DFT results

HgGaCl (No. 2)
functional: HSE06
calculated band gap with SOC: 0.00 eV